Simulation summary

Crystal, Symmetry, Theory, Remark, Alloy formation enthalpy from the R3̄m parent compounds Nb₄Ru and Ta₄Ru [meV/atom]
Ta2Nb2Ru, C2/m, HSE06, doubtful: it includes the strain energy of another functional's geometry, -56.94